First-principles data

We ran HSE06 hybrid DFT on CsO3Cl in #160 and found that its computed direct gap E_g,dir is 7.002 eV.
We ran PBEsol+D3(BJ) on zinc-blende carborundum (under 6 GPa) and found that its computed direct gap E_g,dir is 4.503 eV. Experiment gives SiC (cubic, F-43m) at ambient pressure a smallest direct gap of 6.0 eV (300 K).